{"formula": "cubic HgCd3S4", "sg": "P-43m, #215", "case": "hole self-trapping", "xc": "r2SCAN+rVV10", "remark": "no self-trapped carrier was found", "trapping energy [eV]": 0.00}
{"formula": "tetragonal ZnBeSe2", "sg": "I-42d, #122", "case": "missing Be atom (v_Be), in the growth that favours it most", "xc": "r2SCAN with HSE06 band edges", "remark": "further charges may be stable", "defect formation energy at the valence band maximum (q = -1) [eV]": 2.51, "defect formation energy at the valence band maximum (q = -2) [eV]": 3.86}
{"formula": "Ca2AuGa3", "sg": "Cm", "case": "-2.4% uniaxial strain along [001], other dimensions held", "xc": "PBEsol", "lowest ω_opt(Γ) (< 0 if imaginary) [cm^-1]": 77.94}
{"formula": "trigonal PbLa2Br2", "sg": "P-3m1, #164", "xc": "r2SCAN with spin–orbit coupling", "VB spin splitting [meV]": 0.00, "valence-band linear Rashba/Dresselhaus spin-splitting coefficient [eV Å]": 0.00, "conduction-band spin splitting [meV]": 0.00, "conduction-band spin-splitting coefficient α [eV Å]": 0.00}